(100)-oriented triclinic OsNb₃Mo₂Te₈ surface (P1), slab: large; RPBE (remark: relaxed again to a volume 9% larger than its try's); adsorption energy of H by RPBE: 0.15 eV; adsorption energy of S by RPBE: -0.51 eV; adsorption energy of H less that of S by RPBE: 0.66 eV
(001)-oriented tetragonal V₄Si₄SbAs₃ surface (P4mm), slab: large; RPBE; adsorption energy of H by RPBE: 0.05 eV; adsorption energy of OH by RPBE: 0.39 eV; adsorption energy of H less that of OH by RPBE: -0.34 eV
(110)-oriented tetragonal CaLa₂Sb₂ surface (I4/mmm); RPBE; adsorption energy of H by RPBE: -0.54 eV; adsorption energy of OH by RPBE: -2.05 eV; adsorption energy of H less that of OH by RPBE: 1.51 eV
(110)-oriented CsCl-type RhIn surface (Pm3̄m); RPBE; adsorption energy of H by RPBE: -0.23 eV
Pr2Ni2Au (Cmmm), (010) surface; RPBE; adsorption energy of H by RPBE: -0.576 eV; adsorption energy of CO by RPBE: -1.57 eV; adsorption energy of H less that of CO by RPBE: 0.99 eV
ZrZnIn (P63/mmc), (11-20) surface, slab: large; RPBE; adsorption energy of H by RPBE: -0.76 eV; adsorption energy of CO by RPBE: -1.59 eV; adsorption energy of H less that of CO by RPBE: 0.82 eV
(021)-oriented orthorhombic KNi₂CoO₄ surface (Cmmm); RPBE; adsorption energy of H by RPBE: -0.39 eV
(100)-oriented cubic Fe₁₃Ge₃ surface (Pm3̄m); RPBE; adsorption energy of H by RPBE: -0.311 eV; adsorption energy of CO by RPBE: -1.38 eV; adsorption energy of H less that of CO by RPBE: 1.07 eV